Formula & Symmetry & Functional & Result \\
\hline
Cr2Co21B6 & Fm-3m & DFT (r2SCAN) & magnetisation 0.98 T; spin polarisation at Fermi level -55 % \\
Rb2(O2)F2 & P21/c & DFT (r2SCAN) & magnetisation 0.17 T \\
Fe11Ti5O24 & P1 & r2SCAN+U & magnetisation 0.56 T \\
Na3MnSc2Se6 & C2/m & DFT (r2SCAN) & magnetisation 0.17 T; spin polarisation at Fermi level 100 % \\